Simulation summary

When AlRuLi2 [Fm-3m] is calculated with r2SCAN, the volume of the conventional unit cell is 200.3 Å³, the number of formula units Z is 4 and the volume per atom is 12.52 Å³.

We ran r2SCAN+D4 on Sb9Te [P-3m1] and found that its conventional cell volume (60 atoms) is 1871 Å³ and its volume per atom is 31.18 Å³.

We ran SevenNet-l3i5 (machine-learned potential) on CeSF [P4/nmm] and found that its volume of the conventional unit cell (6 atoms) is 109.4 Å³.

When PtRb2H4 [I4/mmm] is calculated with r2SCAN+rVV10, the unit cell volume (14 atoms) is 283.4 Å³ and the volume per atom is 20.24 Å³.

We ran PBEsol on Zn4Pb3S7 [Cm] and found that its volume of the unit cell (28 atoms) is 680.2 Å³ and its volume per atom is 24.29 Å³.

We ran rev-vdW-DF2 on AuAgB2O4 [C2] and found that its unit cell volume is 204.5 Å³ and its number of formula units Z is 2.

When Ni6O7 [P-1] is calculated with r2SCAN+U, the volume of the conventional unit cell (26 atoms) is 248.0 Å³.

We ran PBE on manganosite (MnO) (remark: not the ground state) and found that its cell volume V (Z = 4) is 88.06 Å³.

When RhZr3 [I-42m] is calculated with r2SCAN, the volume of the unit cell (32 atoms) is 660.8 Å³ and the volume per atom is 20.65 Å³.

When Rh4FeZr [F-43m] is calculated with r2SCAN, the unit cell volume is 373.9 Å³ and the number of atoms in the cell is 24.

When MnAgO2 [C2/m] is calculated with MACE-MPA-0 (machine-learned potential) (remark: not the ground state), the volume of the unit cell (Z = 2) is 107.5 Å³.

We ran MACE-MPA-0+D3(BJ) (machine-learned potential) on SrCaZr2O6 [I-42m] and found that its unit cell volume is 275.1 Å³, its number of atoms in the cell is 20 and its volume per atom is 13.76 Å³.

When TlNaO [R-3m] is calculated with r2SCAN+rVV10, the volume of the conventional unit cell (hexagonal axes, 18 atoms) is 330.1 Å³.

We ran r2SCAN on Al2Pd [Fm-3m] and found that its conventional cell volume (Z = 4) is 205.3 Å³.

When Pb3ZnSeTe3 [Amm2] is calculated with LDA, the volume of the unit cell is 480.8 Å³ and the number of atoms in the cell is 16.

We ran PBEsol on FeMoTi [Imma] and found that its cell volume V is 169.4 Å³ and its number of formula units Z is 4.

When Be32Se31I [P-43m] is calculated with r2SCAN, the unit cell volume (64 atoms) is 1114 Å³.

We ran r2SCAN on AuSr2Ba2 [P4/mmm] and found that its unit-cell volume is 256.8 Å³ and its number of formula units Z is 1.

We ran r2SCAN on TcCuBa2O6 [Fm-3m] and found that its unit-cell volume (40 atoms) is 529.6 Å³.

When K2CrO4 [Pnma] is calculated with B3LYP, the unit cell volume (Z = 4) is 499.2 Å³.

When Ga5P3As2 [Cm] is calculated with r2SCAN, the conventional cell volume is 424.1 Å³ and the number of formula units Z is 2.

When Cu2SiO5 [P21] is calculated with r2SCAN, the conventional cell volume is 185.0 Å³ and the number of formula units Z is 2.

We ran r2SCAN on La3SbO7 [Cmcm] and found that its volume of the conventional unit cell is 661.3 Å³ and its number of atoms in the cell is 44.

We ran SevenNet-0 (machine-learned potential) on Ge2ZrNbO6 [P4/mmm] and found that its cell volume V (Z = 1) is 139.2 Å³.

We ran LDA on SiC [Imm2] and found that its conventional cell volume is 88.11 Å³ and its number of formula units Z is 4.

We ran r2SCAN on MnW5Ta6 [Immm] and found that its unit cell volume is 398.6 Å³ and its number of atoms in the cell is 24.

When BiSBr [P21/m] is calculated with HSE06+D3, the unit-cell volume (6 atoms) is 186.7 Å³.

When WNiCsCl6 [P312] is calculated with r2SCAN+U+rVV10, the cell volume V (Z = 1) is 268.8 Å³.

When W3FeLi4O12 [P2] is calculated with r2SCAN+U, the cell volume V is 217.4 Å³, the number of atoms in the cell is 20 and the volume per atom is 10.87 Å³.

We ran MACE-MPA-0 (machine-learned potential) on Zn2AsN3 [Cmc21] and found that its unit cell volume is 288.7 Å³ and its number of formula units Z is 4.

We ran PBE on Cr3NaSe3S2 [P21/m] and found that its cell volume (18 atoms) is 358.6 Å³.

We ran r2SCAN on Ni4CaSb2 [I4/mcm] and found that its unit cell volume (28 atoms) is 453.1 Å³ and its volume per atom is 16.18 Å³.